Compound  Space group  Method  Maximum local spin magnetic moment μ_spin within a sphere [μ_B]
IrCoNbMg  F-43m  r2SCAN  1.58